DFT results

We ran r²SCAN+rVV10 on monoclinic CsGaPu2Cl8 (P2/m) and found that its me* (DOS) is 7.4 m0, its 300 K effective density of conduction-band states NC is 5.1e+20 cm^-3, its separation between the lowest conduction band and the next one of the same spin is 0.00 eV, its energy of the opposite-spin conduction band minimum above the CBM is 1.62 eV, its hole effective mass is 9.3 m0 and its density-of-states mass md* for holes is 5.5 m0.
When a Ce_Li center in ferroelectric lithium metaniobate is calculated with r²SCAN with HSE06 band edges (remark: further charges may be stable), the no. of unpaired e⁻ (charge +3) is 0.00, the no. of unpaired e⁻ (charge +2) is 1 and the no. of unpaired e⁻ (charge +1) is 2.
We ran DFT-r2SCAN on La4TaN5 (I4) and found that its partial DOS of La 5d states at EF per eV and La atom is 0.57, its partial DOS of La 4f states at EF per eV and La atom is 0.078, its partial DOS of Ta 5d states at EF per eV and Ta atom is 0.17 and its partial DOS of N 2p states at EF per eV and N atom is 0.056.
We ran r²SCAN+rVV10 on monoclinic Y6As2PTe3 (C2/m) and found that its main component Vzz of the EFG tensor at As is 0.85 ×10²¹ V/m², its arsenic electric field gradient (EFG) asymmetry parameter is 0.57, its magnitude of the As quadrupole coupling constant is 6.39 MHz, its highest ν_NQR(As) is 3.36 MHz, its main component Vzz of the EFG tensor at P is -0.38 ×10²¹ V/m² and its phosphorus electric field gradient (EFG) asymmetry parameter is 0.64.